At the r2SCAN level, Al₇La₆ (R3̄m, rhombohedral) shows a computed Eg of 0.00 eV.
According to rev-vdW-DF2, AuI₃Rb (C2/m, monoclinic) has a ΔHf of -0.67 eV/atom.
At the r2SCAN level, MnSi₃Ta₄ (I4/mcm, tetragonal) shows a bandgap calculated with spin–orbit coupling (SOC) of 0.00 eV.
At the HSE06 level, Mg4Nb2O9 (P-3c1) shows a computed lowest direct bandgap of 5.27 eV and a bandgap calculated with spin–orbit coupling (SOC) of 5.25 eV.
According to r2SCAN+rVV10, C₁₈H₂₄N₂O₁₀S₂ (P1̄, triclinic) has a formation energy relative to the convex hull of 150 meV per atom, an energy of cohesion of 4.74 eV/atom and a D_calc of 1.66 g/cm³.
At the r2SCAN with HSE06 band edges level, an interstitial H atom (Hᵢ) in dipotassium tetrathionate (Cc, monoclinic) (in the growth that favours it most) shows a midgap formation energy of 1.38 eV.
According to HSE06, PbSe₃Te₂Zn₄ (Cm, monoclinic) (on the lattice of PbCd4Te2Se3) has a computed lowest direct band-gap energy E_dir of 1.994 eV.
At the r2SCAN+rVV10 level, ClNSi (Pca2₁, orthorhombic) shows a pressure coefficient of the band gap dE_g/dP of -67.5 meV/GPa, a computed dE_g/d ln V of 1.84 eV and a B of 27.2 GPa.
At the r2SCAN+rVV10 shifted to the HSE06 gap level, EuI₄Sn (C2/m, monoclinic) shows a n (λ = 589 nm, E nearly ⊥ bc) of 2.17, a n(589 nm) at 3° from c of 2.24 and a refractive index for 589 nm light polarised parallel to the b-axis of 2.27.
At the r2SCAN level, CoPd₂Te₂ (Ibam, orthorhombic) shows a phonon contribution to the Helmholtz free energy (T = 50 K) of 25 meV per atom, a phonon contribution to the Helmholtz free energy (T = 100 K) of 19 meV per atom, a phonon contribution to the Helmholtz free energy (T = 200 K) of -4 meV per atom, a phonon contribution to the Helmholtz free energy (T = 298 K) of -39 meV per atom, a phonon contribution to the Helmholtz free energy (T = 600 K) of -190 meV per atom and a phonon contribution to the Helmholtz free energy (T = 1000 K) of -449 meV per atom.
According to HSE06, Al₂GeIn₂MgO₈ (Cm, monoclinic) has a computed lowest direct band-gap energy E_dir of 3.843 eV.
At the r2SCAN level, BiLaO₈V₂ (I4̄m2, tetragonal) shows a Fröhlich α (holes) of 5.13, a polaronic binding energy of a hole of 238 meV and an average LO phonon energy of 43 meV.